{"compound": "Al4 As1 N2 P1", "space_group": "R3m", "system": "Ge_Al (site 4 of 4), 1 in every 16 substituted", "method": "DFT-PBEsol", "density of states within about 0.4 eV of the Fermi level [states/eV per atom]": 0.157}
{"compound": "Pd14SnSb", "space_group": "P4/mmm", "method": "DFT-r2SCAN", "nearest neighbours (Pd–Pd) [Å]": 2.77, "nearest neighbours (Pd–Sb) [Å]": 2.77, "nearest neighbours (Pd–Sn) [Å]": 2.77}
{"compound": "La2Ni4GeP3", "space_group": "P-4m2", "method": "DFT-r2SCAN", "field gradient Vzz (La) [×10²¹ V/m²]": -3.73, "field gradient's asymmetry (La)": 0.87, "quadrupole coupling size (La) [MHz]": 18.6, "highest NQR line (La) [MHz]": 3.66, "field gradient Vzz (Ge) [×10²¹ V/m²]": -14.7, "field gradient's asymmetry (Ge)": 0.00}
{"compound": "LuN (100)/MgCO3 (10-14)", "method": "r²SCAN+rVV10", "work of separation [J/m²]": 0.53, "shortest distance across [Å]": 2.30, "interface dipole [eV]": 0.12}
{"compound": "Cu8 Ga1", "space_group": "I4/mmm", "method": "DFT (LDA)", "density of states within about 0.2 eV of the Fermi level [states/eV per atom]": 0.301}
{"compound": "Ag3 Cu1 Ti8", "space_group": "P4/mmm", "method": "DFT-r2SCAN", "resistivity at 300 K (a) [μΩ cm]": 32, "resistivity at 300 K (c) [μΩ cm]": 61}
{"compound": "Co1 Ga2 Ru1 Y1", "space_group": "I-4m2", "method": "DFT-r2SCAN", "site moments (Y) [μB]": -0.08, "site moments (Co) [μB]": 0.69, "site moments (Ru) [μB]": -0.27}
{"compound": "Ni3 Sc2 Zn2", "space_group": "R-3m", "method": "DFT-r2SCAN", "interband ε2 (0.5 eV)": 63, "interband ε2 (0.75 eV)": 44, "interband ε2 (1 eV)": 34, "interband ε2 (1.25 eV)": 19, "interband ε2 (1.5 eV)": 15, "interband ε2 (2 eV)": 20}
{"compound": "CaNiO2", "space_group": "R-3m", "method": "r²SCAN+U", "net moment [μB per atom]": 0.0}
{"compound": "OsGa3", "space_group": "P42/mnm", "system": "at 300 K", "method": "DFT-r2SCAN", "lattice thermal conductivity within one 100 nm grain (a) [W/(m K)]": 4.0, "lattice thermal conductivity within one 100 nm grain (b) [W/(m K)]": 4.0, "lattice thermal conductivity within one 100 nm grain (c) [W/(m K)]": 3.3}
{"compound": "Al3 Si1 Y2(01-12) surface", "space_group": "R-3m", "method": "DFT-r2SCAN", "surface energy [J/m²]": 1.4}
{"compound": "B3 Mo1 Zr1", "space_group": "Cmcm", "method": "DFT-r2SCAN", "nearest neighbours (B–B) [Å]": 1.81, "nearest neighbours (Mo–B) [Å]": 2.35, "nearest neighbours (Zr–B) [Å]": 2.49}